Calculated properties

monoclinic HfO2 (P21/c), S on O's site next to interstitial N by HSE06 hybrid DFT (remark: S_O–N_i(-3) may not be converged; S_O–N_i can rearrange into a lower defect; a level of S_O–N_i may be missing) => net spin moment (charge -3) 0 μB